Simulation summary

formula & symmetry & method & result \\
\hline
ordered Cd₀.₅Zn₀.₅Se & #26 & PET-OMAD-S+D3(BJ) (machine-learned potential) & cell volume 194.5 Å³; number of atoms in the cell 8 \\
PbO & #186 & r²SCAN+rVV10 & unit cell volume (8 atoms) 167.4 Å³; volume per atom 20.92 Å³ \\
Dy₃CuSiS₇ & #173 & r²SCAN & cell volume (Z = 2) 479.3 Å³ \\
In4PAs2Sb & Cmmm & r²SCAN & volume of the unit cell 378.8 Å³; number of atoms in the cell 16 \\
PbGeSi₃ & #12 & SOGGA11 & conventional cell volume 473.8 Å³; number of atoms in the cell 20; volume per atom 23.69 Å³ \\
In₂Ga₂Al₃Sb₇ & #160 & GGA-PBEsol & unit cell volume (hexagonal axes) 1285 Å³; number of formula units Z 3; volume per atom 30.60 Å³ \\
Au₂Al & #36 & SevenNet-l3i5 (machine-learned potential) & volume of the unit cell (Z = 8) 416.8 Å³ \\
In₂ClBr & #123 & DFT-LDA & cell volume 106.0 Å³; number of formula units Z 1 \\
VCrB₄ & #191 & r²SCAN & conventional cell volume 47.16 Å³; number of atoms in the cell 6; volume per atom 7.860 Å³ \\
HfNi₂Si₂ & #139 & SG4 & cell volume V (10 atoms) 132.3 Å³ \\
MgSc₂Te₄ & #166 & r²SCAN+rVV10 & unit cell volume (hexagonal axes) 607.3 Å³; number of atoms in the cell 21 \\
Li₂NbH₇ & #1 & r²SCAN & conventional cell volume (20 atoms) 167.2 Å³ \\
LiNbO3-type ZnTiO₃ & - & rigid-ion Morse (force field) & unit cell volume (hexagonal axes) 303.4 Å³; number of atoms in the cell 30 \\
Sr₂Au₄AgSn₃ & #115 & r²SCAN & conventional cell volume 246.3 Å³; number of atoms in the cell 10 \\
IrCuAl & #107 & PET-OMat-S (machine-learned potential) & volume of the conventional unit cell (6 atoms) 80.10 Å³ \\
ScInO₃ & #161 & MACE-MPA-0 (machine-learned potential) & cell volume V (hexagonal axes) 378.7 Å³; number of formula units Z 6 \\
Lu₂Cu₂Co₂AsP₃ & #5 & GGA-PBEsol & unit cell volume 279.4 Å³; number of atoms in the cell 20; volume per atom 13.97 Å³ \\
GaAsS4 & I-4 & TM & unit-cell volume 274.4 Å³; number of atoms in the cell 12 \\
Zn₃Mn₂Ta₄O₁₆ & #1 & r²SCAN+U & cell volume V (25 atoms) 288.0 Å³; volume per atom 11.52 Å³ \\
Cu₂ZrSeS₂ & #51 & r²SCAN & unit cell volume 228.4 Å³; number of formula units Z 2 \\
Na₂Li₂ZrS₂O₂ & #12 & HSE & cell volume V 270.5 Å³; number of formula units Z 2 \\
BaCdO₂ & #152 & SevenNet-0 (machine-learned potential) & unit cell volume (Z = 3) 247.6 Å³; volume per atom 20.63 Å³ \\
Hg₃Cd₅S₅Se₃ & #156 & r²SCAN & unit-cell volume (16 atoms) 430.2 Å³ \\
antiperovskite Ni₃ZnC & - & GGA-PBEsol & cell volume V (Z = 1) 51.45 Å³; volume per atom 10.29 Å³ \\
TiPd₇ & #225 & HSE & volume of the conventional unit cell (32 atoms) 475.2 Å³; volume per atom 14.85 Å³ \\
CsNaZn2P2 & P4mm & GGA-PBEsol & cell volume 141.5 Å³; number of formula units Z 1 \\
MgScAlO4 & R3m & r²SCAN & unit-cell volume (hexagonal axes, 21 atoms) 225.8 Å³ \\
ScMnPb & #129 & HISS & unit-cell volume 135.0 Å³; number of atoms in the cell 6; volume per atom 22.51 Å³ \\
HfZn₈ & #139 & MACE-MPA-0 (machine-learned potential) & volume of the unit cell 278.8 Å³; number of formula units Z 2 \\
Na₃TlF₆ & #146 & r²SCAN+rVV10 & volume of the unit cell (hexagonal axes, 30 atoms) 417.9 Å³ \\
BaPdP & #187 & r²SCAN & unit cell volume 73.25 Å³; number of formula units Z 1 \\
IrNi₅ & #65 & SevenNet-0 (machine-learned potential) & cell volume (12 atoms) 137.9 Å³ \\